Simulation summary

| Compound | Case | Theory | Bilayer binding energy [J m⁻²] |
|---|---|---|---|
| NiO₂ | two-dimensional structure, untwisted bilayer, O over a subsurface O site of the other layer | r²SCAN+D3(BJ) | 0.312 |